DFT results

crystal & space group & case & method & remark & result \\
\hline
monoclinic SnHgCu$_2$SeS$_3$ & Cm & erbium at the mercury position & r2SCAN with HSE06 band edges & 4f levels left out & ε(0/+1) − E$_v$ 0.61 eV; E$_c$ − ε(0/+1) 0.01 eV \\
silver gallium germanium sulfide & I$\bar{4}$, no. 82 & $\mathrm{Ag_{Ga}}$ & r2SCAN with HSE06 band edges & - & ε(-2/-1) − E$_v$ 1.61 eV; E$_c$ − ε(-2/-1) 1.46 eV \\
TlCuThSe$_3$ & Cmcm, no. 63 & $\mathrm{Cu_{Th}}$ & HSE06 & - & ε(-2/-1) − E$_v$ 0.64 eV; E$_c$ − ε(-2/-1) 1.62 eV; ε(-3/-2) − E$_v$ 0.83 eV; E$_c$ − ε(-3/-2) 1.43 eV \\
yttrium(III) fluoride & P6$_3$/m, no. 176 & $\mathrm{Hf_{Y}}$ & HSE06 & - & ε(0/+1) − E$_v$ 8.38 eV; E$_c$ − ε(0/+1) 2.05 eV; ε(-3/-2) − E$_v$ 10.39 eV; E$_c$ − ε(-3/-2) 0.04 eV \\
BaAgAs & P6$_3$/mmc, no. 194 & $\mathrm{Sr_{Ag}}$ & r2SCAN+rVV10 with HSE06 band edges & - & ε(0/+1) − E$_v$ 0.69 eV; E$_c$ − ε(0/+1) 0.00 eV \\
AgCdInSe3 & Cm & Y on Cd's site & DD-RSH-CAM & - & ε(0/+1) − E$_v$ 1.08 eV; E$_c$ − ε(0/+1) 0.01 eV \\
monoclinic zirconium(IV) oxide & P2$_1$/c, no. 14 & ($\mathrm{Ge_{Zr}}$–$\mathrm{V_{Zr}}$) defect complex & HSE06 & Ge_Zr–v_Zr(-4) may not be converged; Ge_Zr–v_Zr(-6) may not be converged & ε(-6/-4) − E$_v$ 4.36 eV; E$_c$ − ε(-6/-4) 0.85 eV \\
pyrope garnet Mg$_3$Al$_2$Si$_3$O$_{12}$ & - & $\mathrm{Mn_{Mg}}$ & HSE06 & - & ε(+1/+2) − E$_v$ 0.12 eV; E$_c$ − ε(+1/+2) 6.94 eV; ε(0/+1) − E$_v$ 1.63 eV; E$_c$ − ε(0/+1) 5.43 eV \\
MgAl$_2$TiO$_6$ & R3, no. 146 & $\mathrm{Nb_{Ti}}$ & HSE06 & - & ε(0/+1) − E$_v$ 4.20 eV; E$_c$ − ε(0/+1) 1.04 eV \\
KLaTe$_2$ & R$\bar{3}$m, no. 166 & $\mathrm{Zr_{La}}$ & r2SCAN+rVV10 with HSE06 band edges & further charges may be stable & ε(0/+1) − E$_v$ 1.53 eV; E$_c$ − ε(0/+1) 0.67 eV \\
diamond (carbon) & - & ($\mathrm{V_{C}}$–$\mathrm{V_{C}}$) defect complex & HSE06 & - & ε(+1/+2) − E$_v$ 0.30 eV; E$_c$ − ε(+1/+2) 5.01 eV; ε(0/+1) − E$_v$ 1.00 eV; E$_c$ − ε(0/+1) 4.31 eV; ε(-1/0) − E$_v$ 2.33 eV; E$_c$ − ε(-1/0) 2.97 eV \\
niobium oxide trifluoride & Cmcm, no. 63 & $\mathrm{O_{i}}$ & r2SCAN+rVV10 with HSE06 band edges & - & ε(+1/+2) − E$_v$ 0.79 eV; E$_c$ − ε(+1/+2) 3.25 eV; ε(0/+1) − E$_v$ 1.89 eV; E$_c$ − ε(0/+1) 2.15 eV; ε(-2/0) − E$_v$ 2.95 eV; E$_c$ − ε(-2/0) 1.09 eV \\